Computed values

hcp Zn by rev-vdW-DF2 → elastic stiffness constant C66 68.5 GPa; vs experiment: C66 63.6 GPa (hexagonal, single crystal, 298 K)
C₂₂H₂₀B₂F₈N₄ [P-1] by r²SCAN+rVV10 → shortest H–N bond length 1.03 Å, shortest C–H bond length 1.08 Å, shortest C–N bond length 1.33 Å, shortest B–F bond length 1.40 Å
Sc₁.₅Zr₁.₅Fe₂Si₃ [Cmcm], chemically disordered alloy by DFT (r2SCAN) → site-averaged size of the atomic-sphere spin moment on zirconium 0.07 μ_B, site-averaged size of the atomic-sphere spin moment on iron 1.96 μ_B
CsAgTe₂ [C2/m] by r²SCAN+rVV10 → conduction-band density-of-states effective mass 1.0 m_0, effective density of states at the conduction band edge at 300 K 2.6e+19 per cm³, gap to the next-higher conduction band 0.80 eV, valence-band hole effective mass 0.43 m_0, effective hole mass for density of states calculations 0.74 m_0, effective valence band density of states (300 K) 1.6e+19 per cm³